| Compound | Symmetry | Case | Functional | Result |
|---|---|---|---|---|
| HfZrB4 | P6/mmm | (11-20) surface, 7.9 Å film | r²SCAN | surface energy 3.64 J/m^2 |
| orthorhombic Sc6Ag5Zn | Cmmm, orthorhombic | - | r²SCAN | bulk resistivity times mean free path along the axis where the product is largest 13.6 ×10⁻¹⁶ Ω m² |